Simulation summary

Formula	Symmetry	Theory	Result
PdRhYP2	I-4m2	r²SCAN	volume 16.0 Å³ per atom
FeCo2SbO6	R3	r²SCAN+U	density 6.08 g/cm³